First-principles data

With r2SCAN+rVV10, we obtain for RbBaAg₂Te₄ [I4mm] a reflectance (450 nm) of 19 %, a reflectance (550 nm) of 12 %, a reflectance (633 nm) of 47 % and a reflectance (650 nm) of 53 %.
Calculations on conduction electrons in ordered SnSe₀.₂₅S₀.₇₅ [Pm] with HSE06 + spin-orbit coupling yield a Seebeck coefficient at 300 K (doping 1e+18 per cm³) of -382 μV/K, a Seebeck coefficient at 300 K (doping 1e+19 per cm³) of -194 μV/K, a Seebeck coefficient at 300 K (doping 1e+20 per cm³) of -63 μV/K and a Seebeck coefficient at 300 K (doping 1e+21 per cm³) of -42 μV/K.
Calculations on BiAuSeS [R3m] with r2SCAN + spin-orbit coupling (remark: The undoped crystal's own electrons and holes change the coefficient by 10 μV/K or more up to 10¹⁹ per cm³ at 600 K and up to 10²⁰ at 900 K, and the second set's often at heavier doping and lower temperature too. Those values, of which some even have their sign reversed, hang on the gap, and on giving electrons and holes the same relaxation time. r2SCAN usually makes a gap too narrow. HSE06 gives these bands a gap of 0.71 eV) yield a undoped carriers of each sign (300 K) of 1.4e+16 per cm³, a undoped carriers of each sign (600 K) of 1.9e+18 per cm³ and a undoped carriers of each sign (900 K) of 1.3e+19 per cm³.
With r²SCAN, we obtain for LaIrF6 [Fm-3m] a distance to the next valence band of 0.00 eV.